C15H11BrO (P-1)
functional: r²SCAN+rVV10
Vzz at the O nucleus: -17.4 ×10²¹ V/m²
oxygen electric field gradient (EFG) asymmetry parameter: 0.16
O NQCC (absolute value): 10.8 MHz
highest O NQR frequency: 3.21 MHz
Vzz at the Br nucleus: 73.2 ×10²¹ V/m²
bromine electric field gradient (EFG) asymmetry parameter: 0.12

CVW (P3m1)
functional: r²SCAN
Vzz at the V nucleus: -1.75 ×10²¹ V/m²
vanadium electric field gradient (EFG) asymmetry parameter: 0.00
V NQCC (absolute value): 2.20 MHz
highest V NQR frequency: 0.472 MHz
Vzz at the W nucleus: -7.64 ×10²¹ V/m²
tungsten electric field gradient (EFG) asymmetry parameter: 0.00

K3PaSn2Te6 (C2/m)
functional: r²SCAN+rVV10
Vzz at the Pa nucleus: 10.5 ×10²¹ V/m²
protactinium electric field gradient (EFG) asymmetry parameter: 0.07
Vzz at the Sn nucleus: -1.87 ×10²¹ V/m²
tin electric field gradient (EFG) asymmetry parameter: 0.07

BaCr5S8 (C2/m)
functional: r²SCAN
Vzz at the Ba nucleus: 13.1 ×10²¹ V/m²
barium electric field gradient (EFG) asymmetry parameter: 0.65
Ba NQCC (absolute value): 74.5 MHz
highest Ba NQR frequency: 39.8 MHz

Rb3SrCd2F9 (P-3m1)
functional: r²SCAN
Vzz at the Sr nucleus: -3.15 ×10²¹ V/m²
strontium electric field gradient (EFG) asymmetry parameter: 0.00
Sr NQCC (absolute value): 23.3 MHz
highest Sr NQR frequency: 3.88 MHz
Vzz at the Cd nucleus: 0.63 ×10²¹ V/m²
cadmium electric field gradient (EFG) asymmetry parameter: 0.00

V2Ni2Rh (C2/m)
functional: r²SCAN
Vzz at the V nucleus: -0.69 ×10²¹ V/m²
vanadium electric field gradient (EFG) asymmetry parameter: 0.36
V NQCC (absolute value): 0.865 MHz
highest V NQR frequency: 0.183 MHz
Vzz at the Ni nucleus: -1.52 ×10²¹ V/m²
nickel electric field gradient (EFG) asymmetry parameter: 0.11

AuNiRhZn3Zr3 (P-6)
functional: r²SCAN
Vzz at the Zr nucleus: 3.16 ×10²¹ V/m²
zirconium electric field gradient (EFG) asymmetry parameter: 0.64
Zr NQCC (absolute value): 13.5 MHz
highest Zr NQR frequency: 3.78 MHz
Vzz at the Ni nucleus: 6.01 ×10²¹ V/m²
nickel electric field gradient (EFG) asymmetry parameter: 0.00

O6VWZn2 (P21/c)
functional: r²SCAN+U
Vzz at the Zn nucleus: -4.83 ×10²¹ V/m²
zinc electric field gradient (EFG) asymmetry parameter: 0.25
Zn NQCC (absolute value): 14.2 MHz
highest Zn NQR frequency: 4.22 MHz
Vzz at the V nucleus: 5.92 ×10²¹ V/m²
vanadium electric field gradient (EFG) asymmetry parameter: 0.81

HfRh4Si2 (Pnma)
functional: r²SCAN
Vzz at the Hf nucleus: 11.8 ×10²¹ V/m²
hafnium electric field gradient (EFG) asymmetry parameter: 0.55
Hf NQCC (absolute value): 960 MHz
highest Hf NQR frequency: 199 MHz

CaGaIrZn (Cmc21)
functional: r²SCAN
Vzz at the Ca nucleus: -3.44 ×10²¹ V/m²
calcium electric field gradient (EFG) asymmetry parameter: 0.86
Ca NQCC (absolute value): 3.39 MHz
highest Ca NQR frequency: 0.669 MHz
Vzz at the Zn nucleus: 4.76 ×10²¹ V/m²
zinc electric field gradient (EFG) asymmetry parameter: 0.35

C12H14Cl4CuF2N2 (P21/c)
functional: r²SCAN+rVV10
Vzz at the N nucleus: 2.46 ×10²¹ V/m²
nitrogen electric field gradient (EFG) asymmetry parameter: 0.14
N NQCC (absolute value): 1.21 MHz
highest N NQR frequency: 0.954 MHz
Vzz at the Cu nucleus: -10.6 ×10²¹ V/m²
copper electric field gradient (EFG) asymmetry parameter: 0.06

AcCsSSe (R3m)
functional: r²SCAN+rVV10
Vzz at the Se nucleus: 0.58 ×10²¹ V/m²
selenium electric field gradient (EFG) asymmetry parameter: 0.00
Vzz at the S nucleus: 0.21 ×10²¹ V/m²
sulfur electric field gradient (EFG) asymmetry parameter: 0.00
S NQCC (absolute value): 0.348 MHz
highest S NQR frequency: 0.174 MHz

Y3Al2Si2 (Immm)
functional: r²SCAN
Vzz at the Al nucleus: 0.77 ×10²¹ V/m²
aluminum electric field gradient (EFG) asymmetry parameter: 0.51
Al NQCC (absolute value): 2.75 MHz
highest Al NQR frequency: 0.787 MHz
Vzz at the Si nucleus: 1.36 ×10²¹ V/m²
silicon electric field gradient (EFG) asymmetry parameter: 0.40

F6LiNaPb (P-31c)
functional: r²SCAN
Vzz at the Na nucleus: 0.026 ×10²¹ V/m²
sodium electric field gradient (EFG) asymmetry parameter: 0.00
Na NQCC (absolute value): 0.065 MHz
highest Na NQR frequency: 0.032 MHz
Vzz at the Li nucleus: -0.045 ×10²¹ V/m²
lithium electric field gradient (EFG) asymmetry parameter: 0.00

La2Ga3 (Cmce)
functional: r²SCAN
Vzz at the La nucleus: -3.71 ×10²¹ V/m²
lanthanum electric field gradient (EFG) asymmetry parameter: 0.03
La NQCC (absolute value): 18.5 MHz
highest La NQR frequency: 3.96 MHz

Ho3N4OP (I4/mcm)
functional: r²SCAN
Vzz at the N nucleus: -2.36 ×10²¹ V/m²
nitrogen electric field gradient (EFG) asymmetry parameter: 0.72
N NQCC (absolute value): 1.17 MHz
highest N NQR frequency: 1.09 MHz

Ti3Co (Cmcm)
functional: r²SCAN
Vzz at the Co nucleus: 6.12 ×10²¹ V/m²
cobalt electric field gradient (EFG) asymmetry parameter: 0.07
Co NQCC (absolute value): 62.2 MHz
highest Co NQR frequency: 13.3 MHz

HfRhTi (I4mm)
functional: r²SCAN
Vzz at the Hf nucleus: 5.40 ×10²¹ V/m²
hafnium electric field gradient (EFG) asymmetry parameter: 0.00
Hf NQCC (absolute value): 440 MHz
highest Hf NQR frequency: 94.3 MHz
Vzz at the Ti nucleus: 1.21 ×10²¹ V/m²
titanium electric field gradient (EFG) asymmetry parameter: 0.00

HfLiNaO3 (C2/c)
functional: r²SCAN
Vzz at the Na nucleus: -0.80 ×10²¹ V/m²
sodium electric field gradient (EFG) asymmetry parameter: 0.81
Na NQCC (absolute value): 2.01 MHz
highest Na NQR frequency: 1.11 MHz
Vzz at the Li nucleus: 0.29 ×10²¹ V/m²
lithium electric field gradient (EFG) asymmetry parameter: 0.07

AlTiN2 (P4/mmm)
functional: r²SCAN
Vzz at the Al nucleus: 0.50 ×10²¹ V/m²
aluminum electric field gradient (EFG) asymmetry parameter: 0.00
Al NQCC (absolute value): 1.78 MHz
highest Al NQR frequency: 0.533 MHz
Vzz at the Ti nucleus: 2.14 ×10²¹ V/m²
titanium electric field gradient (EFG) asymmetry parameter: 0.00

CsK3Na8 (P3m1)
functional: r²SCAN
Vzz at the Cs nucleus: -0.59 ×10²¹ V/m²
cesium electric field gradient (EFG) asymmetry parameter: 0.00
Cs NQCC (absolute value): 0.049 MHz
highest Cs NQR frequency: 0.010 MHz

B4HoNi (I4/mmm)
functional: r²SCAN
Vzz at the Ni nucleus: -3.45 ×10²¹ V/m²
nickel electric field gradient (EFG) asymmetry parameter: 0.76
Ni NQCC (absolute value): 13.5 MHz
highest Ni NQR frequency: 7.39 MHz

PtS8Ti3 (R-3m)
functional: r²SCAN+rVV10
Vzz at the Ti nucleus: -2.14 ×10²¹ V/m²
titanium electric field gradient (EFG) asymmetry parameter: 0.28
Ti NQCC (absolute value): 12.8 MHz
highest Ti NQR frequency: 2.72 MHz

Mg8PtIn2 (Immm)
functional: r²SCAN
Vzz at the In nucleus: -4.23 ×10²¹ V/m²
indium electric field gradient (EFG) asymmetry parameter: 0.11
In NQCC (absolute value): 79.0 MHz
highest In NQR frequency: 13.1 MHz